Computed values

Task: estimate the DFT (r2SCAN) result for Tm3AuO6 (space group P-1, #2).
Answer: enthalpy of formation -3.10 eV atom⁻¹

Q: What does hybrid DFT (HSE06) give for GaAl2As3 (space group C222, #21) (remark: doubtful: it includes the strain energy of another functional's geometry)?
A: The enthalpy of formation is -0.58 eV atom⁻¹.

Task: estimate the r2SCAN+rVV10 result for NdIrTe (space group F-43m, #216).
Answer: enthalpy of formation -0.94 eV atom⁻¹

Q: What does r2SCAN+rVV10 give for CoPdP (space group P4/nmm, #129)?
A: The enthalpy of formation is -0.58 eV atom⁻¹.

Q: What does hybrid DFT (HSE06) give for Co5Al (space group P-62m, #189) (remark: doubtful: it includes the strain energy of another functional's geometry)?
A: The enthalpy of formation is -0.04 eV atom⁻¹.

Q: What does r2SCAN+rVV10 give for C26H34Br2N2 (space group P-1, #2)?
A: The enthalpy of formation is -0.08 eV atom⁻¹.

Task: estimate the DFT (r2SCAN) result for PdNi6Au2In3 (space group P3m1) (remark: doubtful: it includes the strain energy of another functional's geometry).
Answer: enthalpy of formation 0.02 eV atom⁻¹

Q: What does r2SCAN+rVV10 give for LuSi2TaO8 (space group I-4, #82)?
A: The enthalpy of formation is -3.25 eV atom⁻¹.

Q: What does DFT (r2SCAN) give for Y5Si2Te (space group I4/mcm, #140)?
A: The enthalpy of formation is -0.87 eV atom⁻¹.

Task: estimate the r2SCAN+rVV10 result for CsBaAsSe4 (space group Pnma, #62).
Answer: enthalpy of formation -1.17 eV atom⁻¹

Q: What does DFT (r2SCAN) give for TiNi2Ga2 (space group Pmmn)?
A: The enthalpy of formation is -0.46 eV atom⁻¹.

Q: What does DFT (r2SCAN) give for CoSbSe (space group P2/m, #10)?
A: The enthalpy of formation is -0.18 eV atom⁻¹.

Task: estimate the DFT (PBEsol) result for Cu2AuAl (space group P4/mmm, #123).
Answer: enthalpy of formation -0.20 eV atom⁻¹

Task: estimate the DFT (r2SCAN) result for ZnC4O4·2H2O (space group C2/c).
Answer: enthalpy of formation -0.86 eV atom⁻¹

Q: What does rVV10 give for SrCaAs2P4 (space group P1, #1) (remark: doubtful: it includes the strain energy of another functional's geometry)?
A: The enthalpy of formation is -0.59 eV atom⁻¹.

Task: estimate the OFR2 result for Pd2Pt2SiGe (space group P3m1, #156) (2 + 2 superlattice) (remark: doubtful: it includes the strain energy of another functional's geometry).
Answer: enthalpy of formation -0.56 eV atom⁻¹

Task: estimate the r2SCAN+rVV10 result for Ba2IrAgN (space group P4/mmm, #123).
Answer: enthalpy of formation -0.57 eV atom⁻¹

Q: What does RPBE give for fluorite CdF2 (space group Fm-3m)?
A: The enthalpy of formation is -2.09 eV atom⁻¹.
Experimentally, CdF2 (Fm-3m) has a formation enthalpy of -690 kJ/mol (298 K).

Q: What does r2SCAN+rVV10 give for PdTiS2 (space group P-3m1, #164)?
A: The enthalpy of formation is -1.12 eV atom⁻¹.

Q: What does SCAN give for LaFeCuAl5 (space group Imm2, #44) (remark: doubtful: it includes the strain energy of another functional's geometry)?
A: The enthalpy of formation is -0.40 eV atom⁻¹.

Task: estimate the r2SCAN+U+rVV10 result for Li3MoBr8 (space group P2, #3).
Answer: enthalpy of formation -1.06 eV atom⁻¹

Task: estimate the DFT (r2SCAN) result for PaPd6In (space group P4/mmm).
Answer: enthalpy of formation -0.72 eV atom⁻¹

Q: What does r2SCAN+rVV10 give for Cs3Sr2CeSe6 (space group C2/m, #12)?
A: The enthalpy of formation is -1.77 eV atom⁻¹.

Q: What does DFT (r2SCAN) give for Ni4AuAl3 (space group P4/mmm)?
A: The enthalpy of formation is -0.50 eV atom⁻¹.